InGaS2 [R3m] was studied in r²SCAN+D3(BJ), where its unit cell volume (hexagonal axes) equals 284.8 Å³ and its number of formula units Z equals 3.